Calculated properties

monoclinic CSi2N4 (P21/m) by SevenNet-0+D3(BJ) (machine-learned potential) → volume of the conventional unit cell (14 atoms) 127.6 Å³, volume per atom 9.118 Å³
trigonal PdPtSbPb (P3m1) by DFT (PBE) → unit cell volume (4 atoms) 89.98 Å³
Si3As4 (P-43m) by DFT (PBEsol) → cell volume V 148.2 Å³, number of formula units Z 1, volume per atom 21.17 Å³
rhombohedral Tl4Dy3BiS8 (R-3m) by r²SCAN+rVV10 → unit cell volume (hexagonal axes, Z = 3) 1245 Å³
zinc-blende boron monophosphide (F-43m) by PET-OMat-S (machine-learned potential) → unit cell volume 93.95 Å³, number of formula units Z 4
monoclinic Hg3Sn (C2/m) by PET-OMAD-S (machine-learned potential) → volume of the conventional unit cell (Z = 2) 197.6 Å³
tetragonal Cr4Ni5Rh4 (I4/m) by DFT (r2SCAN) → cell volume V (26 atoms) 321.4 Å³
Ge2N2O (I4/mmm) by WC → unit cell volume (Z = 2) 137.9 Å³
tetragonal SrLa2FeCrO7 (P42nm) by r²SCAN+U → unit cell volume 622.6 Å³, number of formula units Z 4
orthorhombic La2Ag5PtAl4 (Cmmm) by DFT (r2SCAN) → unit cell volume (Z = 2) 479.2 Å³
hexagonal Mg6RhIn2 (P-62m) by DFT (r2SCAN) → conventional cell volume 185.9 Å³, number of formula units Z 1
orthorhombic HfZrV2W2 (Pmma) by DFT (PBEsol) → conventional cell volume 202.6 Å³, number of formula units Z 2